Calculated properties

the study of a defect (r2SCAN, against HSE06's band edges) run on cadmium(II) oxide (Fm-3m, No. 225), nitrogen in an interstitial position finished: ΔH_f of the defect at E_F = E_VBM + E_g/2 in its most favorable growth limit = 4.08 eV, interstitial E_f at E_F = E_g/2 (elemental chemical potential) = 3.05 eV
the study of a defect (r2SCAN, against HSE06's band edges, with one trapped carrier's self-interaction removed) run on KCuU2V2O12 (Pc), N on O's site finished: ΔH_f of the defect at E_F = E_VBM + E_g/2 in its most favorable growth limit = 3.06 eV
the study of a defect (r2SCAN, against HSE06's band edges, with one trapped carrier's self-interaction removed) run on Be2CdSe3 (Fdd2, No. 43), germanium-for-selenium substitution finished: ΔH_f of the defect at E_F = E_VBM + E_g/2 in its most favorable growth limit = 2.45 eV, formation energy of the defect on its preferred site (Fermi level at midgap, most favourable chemical potentials) = 2.45 eV
the study of a defect (r2SCAN, against HSE06's band edges) run on CdCu2GeSe2S2 (C2, No. 5), arsenic-for-selenium substitution finished: ΔH_f of the defect at E_F = E_VBM + E_g/2 in its most favorable growth limit = 1.04 eV
the study of a defect (r2SCAN, against HSE06's band edges) run on wurtzite GaN (P63mc), C on N's site finished: ΔH_f of the defect at E_F = E_VBM + E_g/2 in its most favorable growth limit = 1.97 eV
the study of a defect (r2SCAN, against HSE06's band edges, with one trapped carrier's self-interaction removed) run on Ba3Si4S (I4/mcm, No. 140), hydrogen in an interstitial position finished: ΔH_f of the defect at E_F = E_VBM + E_g/2 in its most favorable growth limit = 1.02 eV
the study of a defect (r2SCAN, against HSE06's band edges) run on SnCd2SiP4 (I-4, No. 82), boron-for-tin substitution finished: ΔH_f of the defect at E_F = E_VBM + E_g/2 in its most favorable growth limit = 1.65 eV, formation energy of the defect on its preferred site (Fermi level at midgap, most favourable chemical potentials) = 1.65 eV
the study of a defect (r2SCAN+rVV10, against HSE06's band edges) run on CuAu-ordered InGaSb2 (P-4m2), Ni on Ga's site finished: ΔH_f of the defect at E_F = E_VBM + E_g/2 in its most favorable growth limit = 1.39 eV